Simulation summary

1. TiPt2Se6 (space group P-3m1): PBEsol+DMFT electronic heat capacity coefficient γ 4.653 mJ/(mol K²)
2. Ni2CuGa3 (space group P-3m1): PBEsol+DMFT electronic heat capacity coefficient γ 4.692 mJ/(mol K²)